{"compound": "Cs2H2P2O7", "space_group": "#15", "method": "DFT-r2SCAN", "shortest H–O distance [angstrom]": 1.02, "shortest P–O distance [angstrom]": 1.49, "shortest Cs–O distance [angstrom]": 3.07}
{"compound": "NdScSb", "space_group": "I4/mmm", "system": "(101) surface, ending in half a plane of Sc over Nd", "method": "r²SCAN+rVV10", "scalar surface stress ½ Tr f (positive if tensile) [N/m]": 1.1}
{"compound": "ordered Sb2Se1.5S1.5", "space_group": "#26", "system": "Ni(Sb) center, 2b site (0.5, 0.42, 0.94)", "method": "DFT-HSE06", "(+/-) level relative to the valence band maximum [eV]": 0.61, "(+/-) level's depth below the conduction band minimum [eV]": 0.89, "(-/2-) level relative to the valence band maximum [eV]": 0.80, "(-/2-) level's depth below the conduction band minimum [eV]": 0.69}
{"compound": "Li2ZnGeS4", "space_group": "#31", "method": "DFT-r2SCAN", "net spin moment [μ_B/atom]": 0.00}
{"compound": "Ag2AlTeSe4", "space_group": "#1", "method": "r²SCAN+rVV10", "CIELAB lightness": 65, "a* value": -4, "CIE b*": -1, "CIE 1976 a,b chroma": 4}
{"compound": "Rb3Pr3P4S16", "space_group": "#2", "system": "Mg(Pr) center, 2i site at (0.25, 0.47, 1.0), under the growth conditions most favorable for the defect", "method": "r²SCAN+rVV10 with HSE06 band edges", "remark": "further charges may be stable", "formation energy ΔEf with the Fermi level at the center of the bandgap [eV]": -0.13}
{"compound": "Y4MgSe7", "space_group": "#8", "system": "hole transport", "method": "r²SCAN+SOC", "remark": "The undoped crystal's own electrons and holes change the coefficient by 10 μV/K or more up to 10¹⁸ per cm³ at 900 K, and the second set's often at heavier doping and lower temperature too. Those values hang on the gap, and on giving electrons and holes the same relaxation time. r2SCAN usually makes a gap too narrow. HSE06 gives these bands a gap of 1.31 eV", "thermopower S with 1e+18 carriers/cm³ at 900 K [uV/K]": 542, "thermopower S with 1e+19 carriers/cm³ at 900 K [uV/K]": 408, "thermopower S with 1e+20 carriers/cm³ at 900 K [uV/K]": 219, "thermopower S with 1e+21 carriers/cm³ at 900 K [uV/K]": 76}
{"compound": "Ca2Pd6BiSb", "space_group": "#12", "method": "DFT-r2SCAN", "CIELAB lightness": 80, "a* value": 1, "CIE b*": 4, "CIE 1976 a,b chroma": 4}
{"compound": "boron nitride (BN)", "space_group": "#42", "system": "+1.5% [100]/[010] shear strain", "method": "rev-vdW-DF2", "CBM effective mass [mₑ]": 0.47}
{"compound": "ordered Ga0.5Al0.5N", "space_group": "#160", "method": "DFT-HSE06", "computed energy band gap [eV]": 3.88}
{"compound": "Mg2VO3", "space_group": "Immm", "method": "r²SCAN+U", "spacing between the uppermost valence band and the next one of like spin [eV]": 0.01}
{"compound": "melt-quenched amorphous HfZrLaMgOx (Hf:Zr:La:Mg = 38:29:21:12)", "method": "r²SCAN+rVV10", "remark": "a learned potential made the glass; this method failed its lab check; its conductivities tend to be low", "Allen–Feldman thermal conductivity κAF at 300 K [W/(m·K)]": 0.823, "α(300 K) [mm²/s]": 0.336}
{"compound": "tetraboron carbide (B4C)", "space_group": "#8", "system": "Cl(C) center, Wyckoff site 2a, x = 0.57, y = 0, z = 0.92", "method": "DFT-HSE06", "(0/2-) level relative to the valence band maximum [eV]": 3.13, "(0/2-) level's depth below the conduction band minimum [eV]": 0.66}
{"compound": "ScGe3Te6", "space_group": "P21/m", "method": "r²SCAN+rVV10", "Te 5s-band center vs. EF (occupied states) [eV]": -11.28, "Te 5p orbital occupancy per atom": 4.2, "Te 5p-band center vs. EF (occupied states) [eV]": -2.85}
{"compound": "orthorhombic strontium bismuth niobium oxide", "method": "r²SCAN shifted to the HSE06 gap", "static index of refraction (electronic only)": 2.26, "clamped-ion dielectric permittivity ε(∞)": 5.12, "n(589 nm)": 2.34, "long-wavelength birefringence": 0.018, "birefringence (λ = 589 nm)": 0.020, "Abbe coefficient": 22}
{"compound": "Li2TiOsO6", "space_group": "#146", "method": "DFT-r2SCAN", "Ti-site Vzz [×10²¹ V/m²]": -0.76, "Ti-site field-gradient asymmetry parameter": 0.77, "modulus of the titanium nuclear quadrupole coupling e²Qq/h [MHz]": 4.57, "highest nuclear quadrupole resonance frequency of titanium [MHz]": 0.918}
{"compound": "Ru3CoAl4", "space_group": "#139", "system": "under biaxial strain of +1.5% in the (110) plane, other dimensions fixed", "method": "vdW-DF3-opt1", "density of states within about 0.2 eV of the Fermi energy [states/eV per atom]": 0.696}
{"compound": "Sc3Ir2Si4", "space_group": "#12", "method": "DFT-r2SCAN", "orbital-resolved DOS at EF for Sc 3d (eV⁻¹ per Sc atom)": 0.72, "orbital-resolved DOS at EF for Ir 5d (eV⁻¹ per Ir atom)": 0.42, "orbital-resolved DOS at EF for Si 3p (eV⁻¹ per Si atom)": 0.19}
{"compound": "ordered In0.125Al0.875N", "space_group": "#8", "method": "DFT-r2SCAN", "vibrational free energy at 50 K [meV atom⁻¹]": 93, "vibrational free energy at 100 K [meV atom⁻¹]": 93, "vibrational free energy at 200 K [meV atom⁻¹]": 89, "vibrational free energy at 298 K [meV atom⁻¹]": 80, "vibrational free energy at 600 K [meV atom⁻¹]": 22, "vibrational free energy at 1000 K [meV atom⁻¹]": -107}
{"compound": "Na3LiWO5", "space_group": "#2", "method": "DFT-r2SCAN", "formation energy per atom [eV/atom]": -2.23}
{"compound": "KSrFeCl5", "space_group": "C2/c", "method": "r²SCAN+U+rVV10", "Js [T]": 0.19}
{"compound": "Hf2Ta2C3 (001)", "space_group": "#12", "system": "outermost layer Ta, subsurface C", "method": "DFT-r2SCAN", "scalar surface stress ½ Tr f (positive if tensile) [N/m]": 1.7}
{"compound": "BaPb3O4", "space_group": "#107", "system": "-0.75% strain applied along the [100] axis", "method": "DFT-PBEsol", "computed energy band gap [eV]": 1.90}
{"compound": "Im-3m Fe(110) on Fm-3m MgO(100), fit 2", "method": "r²SCAN+rVV10", "shortest interfacial contact distance [angstrom]": 2.76, "potential step due to the interface dipole [eV]": 2.10}
{"compound": "Sc2Rh2Zn", "space_group": "#71", "method": "DFT-r2SCAN", "worst-axis ρ0λ [×10⁻¹⁶ Ω m²]": 20.9}
{"compound": "K2La2O(BO3)2", "space_group": "#14", "method": "DFT-r2SCAN", "energy above the convex hull [meV atom⁻¹]": 0.0, "cohesive energy per atom [eV/atom]": 6.22, "ρ_calc [g/cm³]": 4.41}
{"compound": "tin(IV) oxide (SnO2)", "space_group": "#60", "system": "absolute temperature 300 K", "method": "DFT-r2SCAN", "100 × F_cubic/F_harmonic at classical thermal displacements": 13, "Γ_4ph as a percentage of Γ_total for heat-carrying phonons": 2, "tunnelling contribution as a percentage of thermal conductivity": 3}
{"compound": "Zr2FeZn3", "space_group": "#166", "method": "DFT-r2SCAN", "density of states within about 0.4 eV of the Fermi energy [states/eV per atom]": 0.658, "largest local spin magnetic moment μ_spin [Bohr magnetons]": 2.593}
{"compound": "ordered MoS1.5Se0.5", "space_group": "#6", "method": "r²SCAN+rVV10", "formation energy per atom [eV/atom]": -0.84}
{"compound": "Sc5Co2Sb", "space_group": "#140", "method": "DFT-r2SCAN", "Sc 3d orbital occupancy per atom": 1.9, "Sc 3d-band center vs. EF (occupied states) [eV]": -1.61, "Co 3d orbital occupancy per atom": 7.9, "Co 3d-band center vs. EF (occupied states) [eV]": -1.95, "Sb 5s orbital occupancy per atom": 1.6, "Sb 5s-band center vs. EF (occupied states) [eV]": -10.15}
{"compound": "MgHg3Se4", "space_group": "P-43m", "method": "DFT-HSE06", "computed minimum direct energy gap [eV]": 0.76, "computed band gap in the presence of spin-orbit coupling [eV]": 0.64}
{"compound": "Y2ZrRhPt2Zn3", "space_group": "#38", "method": "DFT-r2SCAN", "interband contribution to ε2 at 0.5 eV": 102, "interband contribution to ε2 at 0.75 eV": 61, "interband contribution to ε2 at 1 eV": 42, "interband contribution to ε2 at 1.25 eV": 25, "interband contribution to ε2 at 1.5 eV": 20, "interband contribution to ε2 at 2 eV": 16}